Calculations on CdLiKSe2 (I-4m2) with PBEsol (remark: doubtful: two programs disagree under PBEsol) yield a lattice thermal conductivity (κ_xx + κ_yy + κ_zz)/3 at 300 K of 0.970 W/(m K), a lattice thermal conductivity perpendicular to the c axis at 300 K of 1.147 W/(m K) and an average lattice thermal conductivity of the isotopically pure crystal at 300 K of 0.978 W/(m K).